First-principles data

At the DFT-r2SCAN level, Y2Ga in I4/mcm, no. 140 shows a formation energy relative to the convex hull of 60 meV/atom, a cohesive energy of 4.18 eV per atom, a DOS(EF) of 0.74 per eV per atom, a γ_bare of 5.22 mJ/(mol K²) and a density of 5.00 g/cc. At the DFT-r2SCAN level, NiAl (nickel monoaluminide) in R-3, no. 148 shows a formation energy relative to the convex hull of 42 meV/atom, a cohesive energy of 4.76 eV per atom, a DOS(EF) of 0.28 per eV per atom, a γ_bare of 1.32 mJ/(mol K²) and a density of 5.97 g/cc. Experimentally, NiAl (B2, Pm-3m) has a density of 5.9 g/cm³ (approximate).